Calculated properties

| Compound | Symmetry | Functional | Remark | Result |
|---|---|---|---|---|
| CuP₃Si₂ | Imm2 | r2SCAN with spin–orbit coupling | The undoped crystal's own electrons and holes change the coefficient by 10 μV/K or more up to 10²⁰ per cm³ at 300 K, up to 10²⁰ at 600 K and up to 10²⁰ at 900 K, and the second set's often at heavier doping and lower temperature too. Those values, of which some even have their sign reversed, hang on the overlap, and on giving electrons and holes the same relaxation time. r2SCAN can close a real gap. HSE06 gives these bands a gap of 0.27 eV | intrinsic σ/τ along c at 300 K 2.3 ×10¹⁸ per Ω m s; intrinsic σ/τ along c at 600 K 4.6 ×10¹⁸ per Ω m s; intrinsic σ/τ along c at 900 K 8.1 ×10¹⁸ per Ω m s |
| NiPt₂Se₆ | C2/m | r2SCAN with spin–orbit coupling | The undoped crystal's own electrons and holes change the coefficient by 10 μV/K or more up to 10²⁰ per cm³ at 300 K, up to 10²⁰ at 600 K and up to 10²¹ at 900 K, and the second set's often at heavier doping and lower temperature too. Those values, of which some even have their sign reversed, hang on the overlap, and on giving electrons and holes the same relaxation time. r2SCAN can close a real gap. HSE06 gives these bands a gap of 0.11 eV | intrinsic electrical conductivity in the most conductive direction divided by the relaxation time at 300 K 15 ×10¹⁸ per Ω m s; intrinsic electrical conductivity in the most conductive direction divided by the relaxation time at 600 K 21 ×10¹⁸ per Ω m s; intrinsic electrical conductivity in the most conductive direction divided by the relaxation time at 900 K 26 ×10¹⁸ per Ω m s; second-highest principal conductivity over scattering time at 300 K without doping 11 ×10¹⁸ per Ω m s; second-highest principal conductivity over scattering time at 600 K without doping 18 ×10¹⁸ per Ω m s; second-highest principal conductivity over scattering time at 900 K without doping 26 ×10¹⁸ per Ω m s |
| NiP₂W | P6₃/mmc | r2SCAN with spin–orbit coupling | The undoped crystal's own electrons and holes change the coefficient by 10 μV/K or more up to 10²¹ per cm³ at 300 K, up to 10²¹ at 600 K and up to 10²¹ at 900 K, and the second set's often at heavier doping and lower temperature too. Those values, of which some even have their sign reversed, hang on the overlap, and on giving electrons and holes the same relaxation time. r2SCAN can close a real gap. HSE06 gives these bands no gap | intrinsic electrical conductivity in the a direction divided by the relaxation time at 300 K 220 ×10¹⁸ per Ω m s; intrinsic electrical conductivity in the a direction divided by the relaxation time at 600 K 220 ×10¹⁸ per Ω m s; intrinsic electrical conductivity in the a direction divided by the relaxation time at 900 K 220 ×10¹⁸ per Ω m s; intrinsic σ/τ along c at 300 K 250 ×10¹⁸ per Ω m s; intrinsic σ/τ along c at 600 K 250 ×10¹⁸ per Ω m s; intrinsic σ/τ along c at 900 K 250 ×10¹⁸ per Ω m s |
| AsTeSe2 | P1 | r2SCAN with spin–orbit coupling | The undoped crystal's own electrons and holes change the coefficient by 10 μV/K or more up to 10¹⁸ per cm³ at 900 K, and the second set's often at heavier doping and lower temperature too. Those values hang on the gap, and on giving electrons and holes the same relaxation time. r2SCAN usually makes a gap too narrow. HSE06 gives these bands a gap of 1.35 eV | intrinsic conductivity per unit relaxation time (σ/τ) at T = 600 K 0.00054 ×10¹⁸ per Ω m s; intrinsic conductivity per unit relaxation time (σ/τ) at T = 900 K 0.022 ×10¹⁸ per Ω m s |
| ZrSe2S | P21/m | r2SCAN with spin–orbit coupling | The undoped crystal's own electrons and holes change the coefficient by 10 μV/K or more up to 10¹⁸ per cm³ at 600 K and up to 10¹⁹ at 900 K, and the second set's often at heavier doping and lower temperature too. Those values, of which some even have their sign reversed, hang on the gap, and on giving electrons and holes the same relaxation time. r2SCAN usually makes a gap too narrow. HSE06 gives these bands a gap of 1.25 eV | intrinsic conductivity per unit relaxation time (σ/τ) at T = 600 K 0.014 ×10¹⁸ per Ω m s; intrinsic conductivity per unit relaxation time (σ/τ) at T = 900 K 0.30 ×10¹⁸ per Ω m s |
| Rb2LiAlBi2 | Ibam | r2SCAN with spin–orbit coupling | The undoped crystal's own electrons and holes change the coefficient by 10 μV/K or more up to 10¹⁸ per cm³ at 600 K and up to 10¹⁹ at 900 K, and the second set's often at heavier doping and lower temperature too. Those values hang on the gap, and on giving electrons and holes the same relaxation time. r2SCAN usually makes a gap too narrow. HSE06 gives these bands a gap of 0.55 eV | intrinsic conductivity per unit relaxation time (σ/τ) at T = 300 K 3.4e-05 ×10¹⁸ per Ω m s; intrinsic conductivity per unit relaxation time (σ/τ) at T = 600 K 0.016 ×10¹⁸ per Ω m s; intrinsic conductivity per unit relaxation time (σ/τ) at T = 900 K 0.20 ×10¹⁸ per Ω m s |
| GeSSe₃Zr | Cmc2₁ | r2SCAN with spin–orbit coupling | The undoped crystal's own electrons and holes change the coefficient by 10 μV/K or more up to 10¹⁸ per cm³ at 900 K, and the second set's often at heavier doping and lower temperature too. Those values hang on the gap, and on giving electrons and holes the same relaxation time. r2SCAN usually makes a gap too narrow. HSE06 gives these bands a gap of 1.24 eV | intrinsic electrical conductivity in the a direction divided by the relaxation time at 600 K 0.0015 ×10¹⁸ per Ω m s; intrinsic electrical conductivity in the a direction divided by the relaxation time at 900 K 0.051 ×10¹⁸ per Ω m s; ratio of b-axis electrical conductivity to relaxation time at 600 K without doping 0.00062 ×10¹⁸ per Ω m s; ratio of b-axis electrical conductivity to relaxation time at 900 K without doping 0.017 ×10¹⁸ per Ω m s; intrinsic σ/τ along c at 600 K 0.0013 ×10¹⁸ per Ω m s; intrinsic σ/τ along c at 900 K 0.037 ×10¹⁸ per Ω m s |
| Ag₅O₄PSe | P4/nmm | r2SCAN with spin–orbit coupling | The undoped crystal's own electrons and holes change the coefficient by 10 μV/K or more up to 10¹⁸ per cm³ at 600 K and up to 10¹⁹ at 900 K, and the second set's often at heavier doping and lower temperature too. Those values hang on the gap, and on giving electrons and holes the same relaxation time. r2SCAN usually makes a gap too narrow. HSE06 gives these bands a gap of 1.34 eV | intrinsic conductivity per unit relaxation time (σ/τ) at T = 600 K 0.016 ×10¹⁸ per Ω m s; intrinsic conductivity per unit relaxation time (σ/τ) at T = 900 K 0.21 ×10¹⁸ per Ω m s |
| CdCu₂SSnTe₃ | Cm | r2SCAN with spin–orbit coupling | The undoped crystal's own electrons and holes change the coefficient by 10 μV/K or more up to 10¹⁸ per cm³ at 300 K, up to 10¹⁹ at 600 K and up to 10²⁰ at 900 K, and the second set's often at heavier doping and lower temperature too. Those values, of which some even have their sign reversed, hang on the gap, and on giving electrons and holes the same relaxation time. r2SCAN usually makes a gap too narrow. HSE06 gives these bands a gap of 0.62 eV | intrinsic electrical conductivity in the most conductive direction divided by the relaxation time at 300 K 0.12 ×10¹⁸ per Ω m s; intrinsic electrical conductivity in the most conductive direction divided by the relaxation time at 600 K 1.1 ×10¹⁸ per Ω m s; intrinsic electrical conductivity in the most conductive direction divided by the relaxation time at 900 K 3.0 ×10¹⁸ per Ω m s; second-highest principal conductivity over scattering time at 300 K without doping 0.090 ×10¹⁸ per Ω m s; second-highest principal conductivity over scattering time at 600 K without doping 0.85 ×10¹⁸ per Ω m s; second-highest principal conductivity over scattering time at 900 K without doping 2.3 ×10¹⁸ per Ω m s |
| As₄Ca₃Ga₂ | Pnnm | r2SCAN with spin–orbit coupling | The undoped crystal's own electrons and holes change the coefficient by 10 μV/K or more up to 10¹⁸ per cm³ at 600 K and up to 10¹⁹ at 900 K, and the second set's often at heavier doping and lower temperature too. Those values, of which some even have their sign reversed, hang on the gap, and on giving electrons and holes the same relaxation time. r2SCAN usually makes a gap too narrow. HSE06 gives these bands a gap of 0.77 eV | intrinsic σ/τ along c at 300 K 3.6e-05 ×10¹⁸ per Ω m s; intrinsic σ/τ along c at 600 K 0.025 ×10¹⁸ per Ω m s; intrinsic σ/τ along c at 900 K 0.34 ×10¹⁸ per Ω m s |
| ordered Mg₂Sn₀.₅Ge₀.₅ | R3̄m | HSE06 with spin–orbit coupling | - | intrinsic conductivity per unit relaxation time (σ/τ) at T = 300 K 0.13 ×10¹⁸ per Ω m s; intrinsic conductivity per unit relaxation time (σ/τ) at T = 600 K 1.3 ×10¹⁸ per Ω m s; intrinsic conductivity per unit relaxation time (σ/τ) at T = 900 K 4.1 ×10¹⁸ per Ω m s |
| KSe₃ | C2 | HSE06 with spin–orbit coupling | - | intrinsic electrical conductivity in the most conductive direction divided by the relaxation time at 600 K 0.00015 ×10¹⁸ per Ω m s; intrinsic electrical conductivity in the most conductive direction divided by the relaxation time at 900 K 0.011 ×10¹⁸ per Ω m s; second-highest principal conductivity over scattering time at 600 K without doping 6.7e-05 ×10¹⁸ per Ω m s; second-highest principal conductivity over scattering time at 900 K without doping 0.0046 ×10¹⁸ per Ω m s; electrical conductivity divided by relaxation time (undoped, third-best conducting axis, 600 K) 6e-05 ×10¹⁸ per Ω m s; electrical conductivity divided by relaxation time (undoped, third-best conducting axis, 900 K) 0.0045 ×10¹⁸ per Ω m s |
| AgBaInSe₃ | P2₁/m | r2SCAN with spin–orbit coupling | The undoped crystal's own electrons and holes change the coefficient by 10 μV/K or more up to 10¹⁸ per cm³ at 900 K, and the second set's often at heavier doping and lower temperature too. Those values hang on the gap, and on giving electrons and holes the same relaxation time. r2SCAN usually makes a gap too narrow. HSE06 gives these bands a gap of 1.30 eV | intrinsic electrical conductivity in the most conductive direction divided by the relaxation time at 600 K 0.00089 ×10¹⁸ per Ω m s; intrinsic electrical conductivity in the most conductive direction divided by the relaxation time at 900 K 0.033 ×10¹⁸ per Ω m s; second-highest principal conductivity over scattering time at 600 K without doping 0.00048 ×10¹⁸ per Ω m s; second-highest principal conductivity over scattering time at 900 K without doping 0.013 ×10¹⁸ per Ω m s; electrical conductivity divided by relaxation time (undoped, third-best conducting axis, 600 K) 0.00040 ×10¹⁸ per Ω m s; electrical conductivity divided by relaxation time (undoped, third-best conducting axis, 900 K) 0.0097 ×10¹⁸ per Ω m s |
| Ag₃AsCa₂O₆ | C2/m | r2SCAN with spin–orbit coupling | - | intrinsic electrical conductivity in the most conductive direction divided by the relaxation time at 900 K 0.0028 ×10¹⁸ per Ω m s; second-highest principal conductivity over scattering time at 900 K without doping 0.0013 ×10¹⁸ per Ω m s; electrical conductivity divided by relaxation time (undoped, third-best conducting axis, 900 K) 0.0011 ×10¹⁸ per Ω m s |
| MoSe₂Te₄W₂ | P3m1 | r2SCAN with spin–orbit coupling | The undoped crystal's own electrons and holes change the coefficient by 10 μV/K or more up to 10¹⁸ per cm³ at 300 K, up to 10¹⁹ at 600 K and up to 10²⁰ at 900 K, and the second set's often at heavier doping and lower temperature too. Those values, of which some even have their sign reversed, hang on the gap, and on giving electrons and holes the same relaxation time. r2SCAN usually makes a gap too narrow. HSE06 gives these bands a gap of 0.38 eV | intrinsic conductivity per unit relaxation time (σ/τ) at T = 300 K 0.033 ×10¹⁸ per Ω m s; intrinsic conductivity per unit relaxation time (σ/τ) at T = 600 K 0.52 ×10¹⁸ per Ω m s; intrinsic conductivity per unit relaxation time (σ/τ) at T = 900 K 1.5 ×10¹⁸ per Ω m s |
| AgCa₂LaSe₄ | P2/m | HSE06 with spin–orbit coupling | - | intrinsic electrical conductivity in the most conductive direction divided by the relaxation time at 900 K 0.00035 ×10¹⁸ per Ω m s; second-highest principal conductivity over scattering time at 900 K without doping 0.00035 ×10¹⁸ per Ω m s; electrical conductivity divided by relaxation time (undoped, third-best conducting axis, 900 K) 1.7e-05 ×10¹⁸ per Ω m s |
| LaAgPb | P63mc | r2SCAN with spin–orbit coupling | The undoped crystal's own electrons and holes change the coefficient by 10 μV/K or more up to 10²⁰ per cm³ at 300 K, up to 10²⁰ at 600 K and up to 10²⁰ at 900 K, and the second set's often at heavier doping and lower temperature too. Those values, of which some even have their sign reversed, hang on the overlap, and on giving electrons and holes the same relaxation time. r2SCAN can close a real gap | intrinsic conductivity per unit relaxation time (σ/τ) at T = 300 K 18 ×10¹⁸ per Ω m s; intrinsic conductivity per unit relaxation time (σ/τ) at T = 600 K 19 ×10¹⁸ per Ω m s; intrinsic conductivity per unit relaxation time (σ/τ) at T = 900 K 22 ×10¹⁸ per Ω m s |
| AsCdGeP | I2₁2₁2₁ | HSE06 with spin–orbit coupling | - | intrinsic conductivity per unit relaxation time (σ/τ) at T = 600 K 7.3e-05 ×10¹⁸ per Ω m s; intrinsic conductivity per unit relaxation time (σ/τ) at T = 900 K 0.0049 ×10¹⁸ per Ω m s |
| ordered BeSiAs₁.₅P₀.₅ | C2 | r2SCAN with spin–orbit coupling | - | intrinsic conductivity per unit relaxation time (σ/τ) at T = 600 K 5.1e-05 ×10¹⁸ per Ω m s; intrinsic conductivity per unit relaxation time (σ/τ) at T = 900 K 0.0053 ×10¹⁸ per Ω m s |
| CaGaN | P4/nmm | HSE06 with spin–orbit coupling | - | intrinsic conductivity per unit relaxation time (σ/τ) at T = 300 K 410 ×10¹⁸ per Ω m s; intrinsic conductivity per unit relaxation time (σ/τ) at T = 600 K 410 ×10¹⁸ per Ω m s; intrinsic conductivity per unit relaxation time (σ/τ) at T = 900 K 410 ×10¹⁸ per Ω m s |
| AgO₆TeV | P3̄1c | r2SCAN with spin–orbit coupling | The undoped crystal's own electrons and holes change the coefficient by 10 μV/K or more up to 10¹⁹ per cm³ at 300 K, up to 10²⁰ at 600 K and up to 10²¹ at 900 K, and the second set's often at heavier doping and lower temperature too. Those values, of which some even have their sign reversed, hang on the gap, and on giving electrons and holes the same relaxation time. r2SCAN usually makes a gap too narrow. HSE06 gives these bands a gap of 1.08 eV | intrinsic electrical conductivity in the a direction divided by the relaxation time at 300 K 0.25 ×10¹⁸ per Ω m s; intrinsic electrical conductivity in the a direction divided by the relaxation time at 600 K 2.7 ×10¹⁸ per Ω m s; intrinsic electrical conductivity in the a direction divided by the relaxation time at 900 K 6.9 ×10¹⁸ per Ω m s; intrinsic σ/τ along c at 300 K 0.10 ×10¹⁸ per Ω m s; intrinsic σ/τ along c at 600 K 0.96 ×10¹⁸ per Ω m s; intrinsic σ/τ along c at 900 K 2.3 ×10¹⁸ per Ω m s |
| CuIn₃P₂S₂ | P4̄m2 | r2SCAN with spin–orbit coupling | The undoped crystal's own electrons and holes change the coefficient by 10 μV/K or more up to 10¹⁸ per cm³ at 300 K, up to 10¹⁹ at 600 K and up to 10²⁰ at 900 K, and the second set's often at heavier doping and lower temperature too. Those values, of which some even have their sign reversed, hang on the gap, and on giving electrons and holes the same relaxation time. r2SCAN usually makes a gap too narrow. HSE06 gives these bands a gap of 1.02 eV | intrinsic electrical conductivity in the a direction divided by the relaxation time at 300 K 0.0089 ×10¹⁸ per Ω m s; intrinsic electrical conductivity in the a direction divided by the relaxation time at 600 K 0.35 ×10¹⁸ per Ω m s; intrinsic electrical conductivity in the a direction divided by the relaxation time at 900 K 1.4 ×10¹⁸ per Ω m s; intrinsic σ/τ along c at 600 K 0.41 ×10¹⁸ per Ω m s; intrinsic σ/τ along c at 900 K 1.5 ×10¹⁸ per Ω m s |
| AgInSTe | Cc | r2SCAN with spin–orbit coupling | The undoped crystal's own electrons and holes change the coefficient by 10 μV/K or more up to 10¹⁹ per cm³ at 900 K, and the second set's often at heavier doping and lower temperature too. Those values, of which some even have their sign reversed, hang on the gap, and on giving electrons and holes the same relaxation time. r2SCAN usually makes a gap too narrow. HSE06 gives these bands a gap of 1.09 eV | intrinsic conductivity per unit relaxation time (σ/τ) at T = 600 K 0.0069 ×10¹⁸ per Ω m s; intrinsic conductivity per unit relaxation time (σ/τ) at T = 900 K 0.11 ×10¹⁸ per Ω m s |
| lead uranate | Pbcm | r2SCAN with spin–orbit coupling | - | intrinsic conductivity per unit relaxation time (σ/τ) at T = 900 K 0.0027 ×10¹⁸ per Ω m s |